First-principles data

Crystal; Symmetry; Functional; Result
Ru8W; I4/mmm, No. 139; DFT-HSE06; cell volume (18 atoms) 244.0 Å³
AuLiO2; I4122, No. 98; r²SCAN+rVV10; "unit-cell volume 185.1 Å³; number of formula units Z 4"
AlCoCl6; C2, No. 5; rev-vdW-DF2; volume of the conventional unit cell (16 atoms) 334.9 Å³
ZrHfPd2Si4; Pm; PET-OMAD-S (machine-learned potential); "cell volume V 126.6 Å³; number of atoms in the cell 8; volume per atom 15.83 Å³"